Computed values

r2SCAN gives BaY₂Si₂O₇F₂ (space group P-1) a total magnetic moment per formula unit of 0.00 μB. PBE+U predicts that LiMn₃O₄ (space group C2/m) has a total magnetic moment per formula unit of 5.00 μB. r2SCAN+rVV10 gives Zn₂(BF₄)As (space group Cc) a total magnetic moment per formula unit of 0.00 μB. PBEsol gives NaIn2Ga (space group P4/mmm) a total magnetic moment per formula unit of 0.00 μB. r2SCAN gives Co₁₆Ru₄₇Cu (space group Cm) a total magnetic moment per formula unit of 0.05 μB. HSEsol gives AuIn26As26I (space group R3m) a total magnetic moment per formula unit of 0.00 μB. r2SCAN predicts that Cs₂CaZr₂F₁₂ (space group R-3m) has a total magnetic moment per formula unit of 0.00 μB. r2SCAN gives Ti₄Mn₄Al (space group R-3) (remark: the magnetic order is undecided) a total magnetic moment per formula unit of 5.7 μB. vdW-DF3-opt2 predicts that AuS₂Br (space group C222₁) has a total magnetic moment per formula unit of 0.00 μB. HSE06 predicts that Zn2GeO4 (space group R-3) has a total magnetic moment per formula unit of 0.00 μB. PBEsol+SOC gives SmZn₂Ge₂ (space group I4/mmm) (remark: other calculations of this phase find no net moment) a total magnetic moment per formula unit of 5.83 μB. r2SCAN gives K₅ScO₂F₄ (space group P-3m1) a total magnetic moment per formula unit of 0.00 μB. HSE06 predicts that Pd5Co2Sn (space group I4/mmm) (remark: another spin order may be lower) has a total magnetic moment per formula unit of 5.16 μB. r2SCAN gives MnRu₂Al₃ (space group P4/mmm) (remark: other calculations of this phase find no net moment) a total magnetic moment per formula unit of 3.55 μB. r2SCAN gives LaNdCuO₄ (space group I4mm) (remark: another spin order may be lower) a total magnetic moment per formula unit of 2.80 μB. PBEsol gives holmium polonide (space group I4/mmm) a total magnetic moment per formula unit of 0.00 μB. r2SCAN predicts that Ba₂Ca(O₂)₃ (space group C2/c) has a total magnetic moment per formula unit of 0.00 μB. r2SCAN+rVV10 gives Nb₂CP MAX phase a total magnetic moment per formula unit of 0.00 μB. r2SCAN predicts that Cu₂ZnGeTeS₃ (space group Cm) has a total magnetic moment per formula unit of 0.00 μB. r2SCAN gives ZnIn₅O₈ (space group F-43m) a total magnetic moment per formula unit of 0.00 μB. r2SCAN predicts that Cu4ZnS3 (space group I-4m2) has a total magnetic moment per formula unit of 0.00 μB. r2SCAN+U+rVV10 predicts that MnTaF₈ (space group C2) (remark: the magnetic order is undecided) has a total magnetic moment per formula unit of 0.00 μB. r2SCAN+rVV10 predicts that Sr₂PBr (space group R-3m) has a total magnetic moment per formula unit of 0.00 μB. r2SCAN+rVV10 gives Li₂BeB₄C₄ (space group P2₁/m) a total magnetic moment per formula unit of 0.00 μB.